Computed values

As measured, Na2ZrCl6 (P-3m1) has a density of 2.43 g/cm³ (298 K). At the r2SCAN meta-GGA level, Na2ZrCl6 [P21/c, no. 14] shows a D_calc of 2.52 g/cm³, an energy relative to competing phases of -28 meV/atom and a cohesive energy per atom of 3.87 eV per atom.